| Compound | Symmetry | Method | Result |
|---|---|---|---|
| Dy<sub>2</sub>ZnS<sub>4</sub> | Pnma, No. 62 | r²SCAN shifted to the HSE06 gap | real part of the refractive index for E ∥ a at 589 nm 2.43; index of refraction for b-polarized light (589 nm) 2.45; refractive index n<sub>c</sub> at 589 nm 2.43 |
| NiSn<sub>3</sub>(PO<sub>4</sub>)<sub>4</sub> | Pm, No. 6 | r²SCAN+U shifted to the HSE06 gap | real part of the refractive index at 589 nm with the electric field 14° off the a axis 1.85; RI at 589 nm (14° from the c axis) 1.86; index of refraction for b-polarized light (589 nm) 1.88 |
| Bi<sub>2</sub>(SO<sub>4</sub>)<sub>3</sub> | C2/c, No. 15 | r²SCAN shifted to the HSE06 gap + SOC | RI at 589 nm (52° from the c axis) 1.73; index of refraction for b-polarized light (589 nm) 1.75; real part of the refractive index at 589 nm with the electric field 16° off the a axis 1.75 |
| Sr2MgRhO5 | Cmc21 | r²SCAN shifted to the HSE06 gap | real part of the refractive index for E ∥ a at 589 nm 0.25; index of refraction for b-polarized light (589 nm) 2.46; refractive index n<sub>c</sub> at 589 nm 2.11 |
| Cd<sub>5</sub>(BO<sub>3</sub>)<sub>3</sub>F | Cm, No. 8 | r²SCAN shifted to the HSE06 gap | RI at 589 nm (14° from the c axis) 1.79; index of refraction for b-polarized light (589 nm) 1.83; real part of the refractive index at 589 nm with the electric field 24° off the a axis 1.86 |
| RbPrHP<sub>3</sub>O<sub>10</sub> | P-1, No. 2 | r²SCAN shifted to the HSE06 gap | refractive index at 589 nm for light polarized at 53° to b 1.60; real part of the refractive index at 589 nm with the electric field 23° off the a axis 1.61; refractive index at 589 nm for light polarized at 37° to b 1.62 |
| C10H12N8S2Zn | C2/c | r²SCAN+rVV10 shifted to the HSE06 gap | real part of the refractive index at 589 nm with the electric field 38° off the a axis 1.59; index of refraction for b-polarized light (589 nm) 1.72; RI at 589 nm (25° from the c axis) 1.90 |
| RbGd<sub>2</sub>CuSeS<sub>3</sub> | Cmcm, No. 63 | r²SCAN shifted to the HSE06 gap | real part of the refractive index for E ∥ a at 589 nm 2.62; index of refraction for b-polarized light (589 nm) 2.52; refractive index n<sub>c</sub> at 589 nm 2.77 |
| Fr2GeF6 | P-3m1 | r²SCAN shifted to the HSE06 gap + SOC | ordinary-ray index of refraction at a wavelength of 589 nm 1.53; refractive index n<sub>c</sub> at 589 nm 1.52 |
| AgBiCuF<sub>6</sub> | C2/c, No. 15 | r²SCAN shifted to the HSE06 gap | RI at 589 nm (22° from the c axis) 1.65; index of refraction for b-polarized light (589 nm) 1.72; real part of the refractive index at 589 nm with the electric field 22° off the a axis 1.76 |
| Cs<sub>2</sub>HgCl<sub>4</sub> | Pnma, No. 62 | r²SCAN+rVV10 shifted to the HSE06 gap | real part of the refractive index for E ∥ a at 589 nm 1.78; index of refraction for b-polarized light (589 nm) 1.75; refractive index n<sub>c</sub> at 589 nm 1.73 |
| Ag3InF8 | P1 | r²SCAN shifted to the HSE06 gap | RI at 589 nm (16° from the c axis) 0.47; real part of the refractive index at 589 nm with the electric field 13° off the a axis 0.76; RI (λ = 589 nm, close to the ac-plane normal) 1.44 |
| Li<sub>2</sub>BaGeSe<sub>3</sub>S | Cm, No. 8 | r²SCAN+rVV10 shifted to the HSE06 gap | RI at 589 nm (11° from the c axis) 2.36; real part of the refractive index at 589 nm with the electric field 52° off the a axis 2.39; index of refraction for b-polarized light (589 nm) 2.42 |
| RbLi2OsCl8 | P-1, #2 | r²SCAN+rVV10 shifted to the HSE06 gap | RI at 589 nm (37° from the c axis) 1.82; refractive index at 589 nm for light polarized at 36° to b 2.25; real part of the refractive index at 589 nm with the electric field 53° off the a axis 2.87 |
| Cs2Bi2USe6 | C2/m, #12 | r²SCAN+rVV10 shifted to the HSE06 gap | refractive index along c* at a wavelength of 589 nm 2.41; index of refraction for b-polarized light (589 nm) 2.72; real part of the refractive index for E ∥ a at 589 nm 2.72 |
| Na2TiV2Se6 | P-1 | r²SCAN shifted to the HSE06 gap | real part of the refractive index at 589 nm with the electric field 21° off the a axis 2.39; RI at 589 nm (16° from the c axis) 2.86; refractive index at 589 nm for light polarized at 21° to b 2.80 |
| TlNpO<sub>3</sub>(TeO<sub>3</sub>) | P1, No. 1 | r²SCAN shifted to the HSE06 gap | real part of the refractive index at 589 nm with the electric field 35° off the a axis 1.96; RI at 589 nm (53° from the c axis) 2.15; RI at 589 nm (40° from the c axis) 2.28 |
| Li<sub>3</sub>IrH<sub>4</sub> | Cmcm, No. 63 | r²SCAN shifted to the HSE06 gap | real part of the refractive index for E ∥ a at 589 nm 0.31; index of refraction for b-polarized light (589 nm) 2.30; refractive index n<sub>c</sub> at 589 nm 2.34 |
| wakefieldite (CeVO<sub>4</sub>) | - | r²SCAN+U shifted to the HSE06 gap | ordinary-ray index of refraction at a wavelength of 589 nm 2.11; refractive index n<sub>c</sub> at 589 nm 2.35 |
| Cu<sub>4</sub>FeGe<sub>2</sub>S<sub>7</sub> | C2, No. 5 | r²SCAN shifted to the HSE06 gap | real part of the refractive index at 589 nm with the electric field 33° off the a axis 3.70; refractive index at 589 nm for light polarized at 20° to b 3.92; RI at 589 nm (46° from the c axis) 4.01 |
| CrGeVO<sub>6</sub> | P4<sub>2</sub>nm, No. 102 | r²SCAN+U shifted to the HSE06 gap | ordinary-ray index of refraction at a wavelength of 589 nm 3.37; refractive index n<sub>c</sub> at 589 nm 3.08 |
| BaCuO2Cl | Cmcm | r²SCAN shifted to the HSE06 gap | real part of the refractive index for E ∥ a at 589 nm 1.98; index of refraction for b-polarized light (589 nm) 1.67; refractive index n<sub>c</sub> at 589 nm 2.12 |
| C<sub>3</sub>H<sub>4</sub>KN<sub>9</sub>O<sub>3</sub> | P-1, No. 2 | r²SCAN+rVV10 shifted to the HSE06 gap | refractive index at 589 nm for light polarized at 30° to b 1.65; real part of the refractive index at 589 nm with the electric field 28° off the a axis 1.71; RI at 589 nm (29° from the c axis) 1.85 |
| CsVF<sub>4</sub> | P2/c, No. 13 | r²SCAN+U shifted to the HSE06 gap | refractive index at 589 nm nearly normal to the bc plane 1.54; RI at 589 nm (5° from the c axis) 1.55; index of refraction for b-polarized light (589 nm) 1.58 |